Hf3GeO (space group Cmcm, No. 63), -1.2% uniaxial strain along [100] / PET-OMAD-S (machine-learned potential) / cell volume per atom 15.7 Å³/atom
diamond cubic Si, substitutional Pd (Pd_Si), in the growth that favours it most / r2SCAN with HSE06 band edges (remark: further charges may be stable) / defect formation energy with E_F halfway between the VBM and CBM 2.01 eV
Al2Mo3O12 (space group Pbcn), interstitial H / r2SCAN, against HSE06's band edges / acceptor ionization energy 4.77 eV / defect formation energy of the +1 hydrogen interstitial at the valence band edge with respect to gaseous H2 -2.19 eV
Nb5Se4 (space group I4/m, No. 87) / r2SCAN / reflectance at 450 nm 48 % / reflectance at 550 nm 49 % / reflectance at 633 nm 53 % / reflectance at 650 nm 53 %
CaCuF4 (space group Cmc21, No. 36) / r2SCAN / net magnetic moment μ 0.00 μ_B/atom
Sc2Au2Sn (space group P4/mbm, No. 127) / r2SCAN / bulk elastic modulus 105 GPa
V2RhIr (space group P4/mmm, No. 123) / r2SCAN / formation enthalpy -0.48 eV/atom
AgBiF4(1 0 1) (space group I41/amd, No. 141) / r2SCAN / surface formation energy 0.44 J m-2
ScPd4Pt (space group Cmmm, No. 65) / r2SCAN / bare conduction-electron plasma energy E_p 4.31 eV / smallest eigenvalue of the unscreened plasma frequency tensor 4.18 eV / lowest plasmon energy ħω_pl 8.67 eV / −ε_1/ε_2 at 633 nm 0.06 / solar absorptance α_s (opaque) 38 % / daylight transmittance of a 10 nm film 19 %
YZrCo2Al (space group Imm2, No. 44) / r2SCAN / saturation magnetic polarisation J_s 0.14 T / P(E_F) -5 %
CdGa4Bi4S (space group R3m, No. 160), temperature: 300, mass of: Ga, mass: 209.0 / Boltzmann equation in r2SCAN+rVV10, with Ga's mass set to 209 / average phonon linewidth-to-frequency ratio at 300 K from the r2SCAN Boltzmann transport equation with the mass of one element modified 1.61 % / wave-like tunneling fraction of the lattice thermal conductivity at 300 K from the Boltzmann transport equation in r2SCAN with the mass of one element altered 1.31 % / four-phonon scattering fraction for heat-carrying modes at 300 K from the Boltzmann transport equation with r2SCAN and an altered atomic mass for one element 24.4 % / phonon mean free path at 50% cumulative lattice thermal conductivity at 300 K (BTE, r2SCAN, one element's mass changed) 138.1 nm
Sc5CuZn4 (space group P4/mmm, No. 123) / r2SCAN / DOS(E_F) 0.72 per eV per atom